First-principles data

| formula | space group | theory | result |
|---|---|---|---|
| orthorhombic ordered Ge0.25Sn0.75C | No. 25 | rev-vdW-DF2 | cell volume V 125.7 Å³; number of atoms in the cell 8 |
| orthorhombic lithium metasilicate | No. 36 | PBE+D3 | cell volume (24 atoms) 232.8 Å³; volume per atom 9.700 Å³ |
| titanium dioxide-II | No. 60 | GFN1-xTB (tight binding) | unit-cell volume (12 atoms) 110.0 Å³ |
| orthorhombic MnFeO(BO3) | No. 62 | r²SCAN+U | unit cell volume 285.0 Å³; number of formula units Z 4 |